Simulation summary

Formula  Symmetry  Functional  Result
BaC2  #15  r²SCAN  rms displacement along one axis at 298 K (Ba) 0.128 Å; rms displacement along one axis at 298 K (C) 0.167 Å
ScPd3Sn  Cmcm  r²SCAN  volume 16.9 Å³/atom